BeW4B4 (Cmcm, no. 63) was studied in GGA-PBEsol, where its magnetization M equals 0.00 μB/atom.
Ni5ThP2 (Immm, no. 71) was studied in r2SCAN meta-GGA, where its bulk modulus equals 184 GPa.
C16H14BaO8 (C2/c, no. 15) was studied in r2SCAN+rVV10, where its shear modulus equals 6.7 GPa, its elastic modulus (E) equals 17.4 GPa, its transverse contraction ratio equals 0.29, its ρ equals 1.92 g/cm3, its bulk modulus B equals 12.7 GPa and its elastic anisotropy (universal index) equals 2.0.
ZrSrSb2 (R-3m, no. 166) was studied in MS2 (remark: doubtful: it includes the strain energy of another functional's geometry), where its E_f equals -0.85 eV atom⁻¹.